First-principles data

[r²SCAN] monoclinic CuSbP2O8 (C2/m, monoclinic): net moment per formula unit = 0.00 μB
[r²SCAN+U] KPb2UCl8 (P2/m): net moment per formula unit = 3.0 μB
[r²SCAN] monoclinic intermetallic Pt11In5 (P2/m, monoclinic): net moment per formula unit = 0.00 μB
[r²SCAN+rVV10] tetragonal SnAl4GeTe2 (I-42m, tetragonal): net moment per formula unit = 0.00 μB